Computed values

[r2SCAN meta-GGA] rhombohedral N2Zr3 [R-3c, rhombohedral], dilute Ir impurity: Ir solution enthalpy = 1.28 eV, enthalpy of solution of Ir at saturation = 3.26 eV, ΔV_rel(Ir) = 20.1 Å³